rev-vdW-DF2 gives PtMoTe₄ [No. 187] a cell volume V of 152.9 Å³, a number of formula units Z of 1 and a volume per atom of 25.49 Å³.
r2SCAN predicts that SrNi₂P₃ [No. 14] has a volume of the conventional unit cell of 451.0 Å³ and a number of atoms in the cell of 24.
PBEsol gives RhC₆N₆H₃ [No. 162] a unit cell volume of 220.8 Å³ and a number of atoms in the cell of 16.
r²SCANh predicts that LuAlB2O6 [R-3] has a unit cell volume (hexagonal axes, Z = 3) of 283.6 Å³ and a volume per atom of 9.454 Å³.
r²SCAN+rVV10 gives Cs₂RbYBr₆ [No. 14] a cell volume (20 atoms) of 807.0 Å³ and a volume per atom of 40.35 Å³.
Stillinger-Weber (force field) gives zinc-blende mercury selenide a volume of the conventional unit cell (8 atoms) of 225.2 Å³.
r2SCAN predicts that CaHF [P42/mmc] has a unit cell volume (Z = 4) of 159.5 Å³.
r²SCAN+rVV10 gives KRuAs [No. 129] a volume of the conventional unit cell (Z = 2) of 135.5 Å³ and a volume per atom of 22.58 Å³.
r2SCAN predicts that Cu₂MnSnSSe₃ [No. 8] has a unit cell volume (Z = 2) of 364.6 Å³.
r2SCAN gives Sr2PdCuAs2 [Amm2] a unit cell volume (Z = 2) of 277.7 Å³.
HSEsol gives γ-silver iodide a conventional cell volume (Z = 4) of 274.1 Å³.
SevenNet-l3i5 (machine-learned potential) predicts that Zr₅Al₂C₃ [No. 166] has a unit-cell volume (hexagonal axes) of 500.4 Å³ and a number of atoms in the cell of 30.
SevenNet-l3i5 (machine-learned potential) gives ZrTa₂NbN₄ [No. 65] a unit-cell volume (16 atoms) of 178.6 Å³.
HSE06+D3(BJ) gives Hf2PtS6 [P-3m1] a cell volume (Z = 1) of 179.5 Å³.
PBEsol gives Cd₆STe₅ [No. 164] a conventional cell volume of 308.3 Å³ and a number of formula units Z of 1.
PBEsol predicts that Fe3Ni5 [R-3m] has a volume of the conventional unit cell (hexagonal axes, 24 atoms) of 256.1 Å³.
r²SCAN+rVV10 gives TaNb₂W₂ [No. 139] a cell volume (10 atoms) of 168.9 Å³.
PET-MAD-S 1.6+D3(BJ) (machine-learned potential) predicts that Al7NP6 [I-4m2] has a unit-cell volume (28 atoms) of 517.4 Å³.
r2SCAN predicts that chalcopyrite silver aluminum sulfide [No. 122] has a unit cell volume (16 atoms) of 339.7 Å³ and a volume per atom of 21.23 Å³.
r²SCAN+rVV10 predicts that CaMgGeO4 [Pnma] has a volume of the unit cell (28 atoms) of 354.5 Å³.
r2SCAN predicts that CsCl-type LiAg [No. 221] has a volume of the unit cell of 31.04 Å³ and a number of formula units Z of 1.
SevenNet-l3i5 (machine-learned potential) predicts that ordered Sr₀.₇₅Ca₀.₂₅RhSn [No. 107] has a volume of the conventional unit cell (24 atoms) of 647.6 Å³ and a volume per atom of 26.98 Å³.
HSE06 predicts that Ir2CuAl [Fm-3m] has a unit cell volume (16 atoms) of 210.0 Å³ and a volume per atom of 13.13 Å³.
r2SCAN predicts that Ni₂RhIr₃ [No. 15] has a volume of the conventional unit cell (Z = 4) of 312.0 Å³.
PBEsol predicts that ordered W₀.₆Mo₀.₄ [No. 69] has a unit cell volume of 311.3 Å³ and a number of atoms in the cell of 20.
r²SCANh gives Ge₂ReO₆ [No. 162] a cell volume V of 87.93 Å³, a number of atoms in the cell of 9 and a volume per atom of 9.770 Å³.
r²SCAN+D3(BJ)-ATM gives MoZr2N [C2/m] a cell volume V (Z = 2) of 132.8 Å³.
SevenNet-0 (machine-learned potential) predicts that Sr2Mg5Ag5 [Pmmm] has a unit-cell volume of 285.6 Å³ and a number of formula units Z of 1.
r²SCAN+rVV10 predicts that cesium dibromochloride (CsBr₂Cl) [No. 51] has a unit-cell volume (8 atoms) of 342.1 Å³ and a volume per atom of 42.76 Å³.
r2SCAN gives Hf2FeCo2 [Immm] a unit-cell volume of 151.5 Å³ and a number of formula units Z of 2.
PBEsol predicts that Ta₇Rh₆ [No. 166] has a unit cell volume (hexagonal axes) of 616.1 Å³ and a number of atoms in the cell of 39.
PET-OMat-S (machine-learned potential) gives Ba2Sr2Cu [P4/mmm] a unit cell volume of 247.8 Å³ and a number of atoms in the cell of 5.